{"formula": "Ni(H2PO4)2·2H2O", "sg": "P2_1/c", "xc": "r2SCAN+U+rVV10", "energy above hull [meV/atom]": 0.0, "density [g/cm³]": 2.65}
{"formula": "LuCoC2", "sg": "Amm2", "case": "(111) surface, ending in C over C and Lu and, on the other side, ending in Co over Lu", "xc": "r²SCAN", "mean surface energy [J/m²]": 1.80, "mean tensile surface stress averaged over directions [N/m]": 0.5}
{"formula": "Nb/CdSe (000-1) interface", "xc": "r2SCAN with HSE06 band edges", "remark": "this method failed a lab check: a barrier's change between two contacts on one III–V crystal; this method failed a lab check: a barrier's change between two nitrides or other such compounds on Si or Ge", "electron barrier [eV]": 0.0401, "hole barrier [eV]": 1.37}
{"formula": "TaRuPd2", "sg": "P4/mmm", "xc": "r²SCAN", "absorption of a small sphere in water (400 to 700 nm) [μm²/μm³]": 8.2, "absorption of a small sphere in water (700 to 1350 nm) [μm²/μm³]": 2.7}
{"formula": "K2NaRhH6", "sg": "P-3m1", "xc": "r²SCAN", "electron density of states mass [m_e]": 1.8, "effective density of conduction states at 300 K [per cm³]": 5.8e+19, "distance to the next conduction band [eV]": 0.75, "distance to the next valence band [eV]": 0.00}
{"formula": "O3-nickel(IV) oxide", "xc": "r2SCAN+U+rVV10", "quadrupole coupling size (O) [MHz]": 2.47, "highest NQR line (O) [MHz]": 0.740}
{"formula": "thallium gallium ditelluride", "sg": "P3m1", "xc": "rVV10", "lowest optical phonon at the zone centre (negative if imaginary) [cm⁻¹]": 15.68}
{"formula": "C24H22Cl2CoN6O2", "sg": "P-1", "xc": "r2SCAN+rVV10", "mean Bader charge (Co) [e]": 1.30, "mean Bader charge (C) [e]": 0.32, "mean Bader charge (O) [e]": -1.23, "mean Bader charge (N) [e]": -1.32, "mean Bader charge (H) [e]": 0.13, "mean Bader charge (Cl) [e]": -0.72}
{"formula": "Sc2TiCo5B2", "sg": "P4/mbm", "xc": "r²SCAN", "elastic constant (C11) [GPa]": 330, "elastic constant (C12) [GPa]": 95.1, "elastic constant (C13) [GPa]": 104, "elastic constant (C33) [GPa]": 339, "elastic constant (C44) [GPa]": 128, "elastic constant (C66) [GPa]": 127}
{"formula": "ordered Mg0.8Zn0.2O", "sg": "C2/m", "case": "at 600 K", "xc": "r²SCAN", "median free path (heat carriers) [nm]": 16, "median speed (heat carriers) [km/s]": 4.8, "median lifetime (heat carriers) [ps]": 3.0}
{"formula": "NaCaGd2AlTiO8", "sg": "P-42_1m", "xc": "r²SCAN", "calculated band gap [eV]": 2.61}
{"formula": "Cs2ScTe3O12", "sg": "R-3m", "xc": "r²SCAN", "resistivity times mean free path along worst axis [×10⁻¹⁶ Ω m²]": 115, "spin polarisation of current [%]": -100}